Computed values

Compound & Symmetry & Theory & Nearest neighbours (Zr–Co) [Å] \\
\hline
intermetallic Zr$_{5}$Co$_{2}$ & C2/c & r²SCAN & 2.51 \\